First-principles data

Ni2MnIn (Fm-3m), (110) surface plane, d_slab = 8.4 Å by AM05 (remark: doubtful: it includes the strain energy of another functional's geometry) → surface energy γ 1.8 J/m²
Mn3Ta2O8 (I41/a), (100) surface plane by r²SCAN+U → surface energy γ 0.9 J/m²
TaPt (P4/mmm), (101) surface plane, d_slab = 13.8 Å by DFT-LDA (remark: doubtful: it includes the strain energy of another functional's geometry) → surface energy γ 2.6 J/m²
Er3ZrN4 (Cmmm), (010) surface plane by r²SCAN → surface energy γ 1.4 J/m²
MgZr2N (R3m), (11-20) surface plane, d_slab = 6.5 Å by HSE (remark: doubtful: it includes the strain energy of another functional's geometry) → surface energy γ 1.7 J/m²
Sc4MgPd5 (P4/mmm), (110) surface plane, Sc4MgPd5-terminated, with Sc4MgPd5 beneath by r²SCAN → surface energy γ 1.3 J/m²
Rb2TiBr6 (Fm-3m), (110) surface plane, terminated by 2 Br, with Rb2TiBr2 beneath by r²SCAN+rVV10 → surface energy γ 0.2 J/m²
orthorhombic-I ZrO2, (121) surface plane, O-terminated, with 4 O beneath by r²SCAN → surface energy γ 1.3 J/m²; vs expt.: ZrO2 (amorphous): mean surface energy = 0.7 J/m² (surface enthalpy, derived from calorimetric data)
EuAgP (P63/mmc), (10-10) surface, ending in half a plane of Eu over AgP by r²SCAN → surface energy γ 1.0 J/m²
full-Heusler TiRu2Ge, (110) surface plane, d_slab = 10.6 Å by r²SCAN+SOC → surface energy γ 2.4 J/m²
Ba6Bi3O (Cmc21), (010) surface, ending in 2 Ba over Ba by r²SCAN+rVV10 → surface energy γ 0.6 J/m²
Ruddlesden-Popper Ba4Zr3S10 (I4/mmm), (100) surface plane, Ba4Zr3S10-terminated, with Ba4Zr3S10 beneath by r²SCAN+rVV10 → surface energy γ 0.7 J/m²
Sc4As3 (I-43d), (111) surface plane by r²SCAN → surface energy γ 1.3 J/m²
Ti2VSi3 (Amm2), (010) surface plane, d_slab = 3.7 Å by HSE (remark: doubtful: it includes the strain energy of another functional's geometry) → surface energy γ 2.4 J/m²
PdPtBi2Sb2 (P21), (010) surface plane by r²SCAN → surface energy γ 0.6 J/m²
Pb2CdS3 (Cmcm), (001) surface plane, d_slab = 11.7 Å by GGA-PBEsol → surface energy γ 0.2 J/m²
HgAu2SiTeSe3 (Cm), (001) surface plane by r²SCAN+rVV10 → surface energy γ 0.2 J/m²
W2P3 (C2/m), (001) surface plane, d_slab = 7.6 Å by GGA-PBEsol → surface energy γ 2.0 J/m²
ZnAl2SiN4 (P21), (101) surface plane by r²SCAN → surface energy γ 1.9 J/m²
Al6Sb4Te3 (R3), (10-11) surface by r²SCAN+rVV10 → surface energy γ 0.6 J/m²
Mg3Ga (Pm-3m), (111) surface plane, d_slab = 10.0 Å by r²SCAN → surface energy γ 0.6 J/m²
wurtzite LiCl, (10-10) surface plane by r²SCAN → surface energy γ 0.2 J/m²
Cu15Au4Ge (P4/mmm), (112) surface by r²SCAN → surface energy γ 1.4 J/m²
Ti13Pt19N6 (Pm-3m), (210) surface by r²SCAN → surface energy γ 2.0 J/m²
Y4In2O (P21/m), (010) surface plane, terminated by half a plane of Y, with Y2In2O beneath by r²SCAN → surface energy γ 1.1 J/m²
Pb2Sn2HgS5 (Cm), (010) surface, 8.3 Å film by DFT-LDA (remark: doubtful: it includes the strain energy of another functional's geometry) → surface energy γ 0.5 J/m²
CsAuSe3 (C2/c), (001) surface plane, d_slab = 3.5 Å by PET-MAD-S 1.6 (machine-learned potential) → surface energy γ 0.1 J/m²
ordered Mg0.5Cd0.5Te (R3m), (01-15) surface plane by r²SCAN (remark: may be polar) → surface energy γ 0.5 J/m²
MgNi2Al (P4/mmm), (110) surface plane, d_slab = 6.1 Å by MACE-MPA-0 (machine-learned potential) → surface energy γ 1.4 J/m²
CuBiS2 (Fdd2), (100) surface plane, d_slab = 7.6 Å by optB88-vdW (remark: doubtful: it includes the strain energy of another functional's geometry) → surface energy γ 0.4 J/m²
SrCa4Au2 (P21/m), (100) surface, 7.6 Å film by GGA-PBEsol → surface energy γ 0.6 J/m²
Ba2Ca2Zn3As3F5 (P4/nmm), (103) surface plane by r²SCAN → surface energy γ 0.6 J/m²